Simulation summary

Crystal & Space group & Functional & Result \\
\hline
GdBO2F2 & Cmcm & GGA-PBE & unit cell volume 317.8 Å³; number of formula units Z 4 \\
CoMnFe2O6 & R3 & r²SCAN & volume of the conventional unit cell (hexagonal axes) 290.7 Å³; number of formula units Z 3 \\